Calculated properties

At the SevenNet-0 (machine-learned potential) level, TiMoGe [Pmm2, #25] shows a cell volume V (6 atoms) of 94.26 Å³.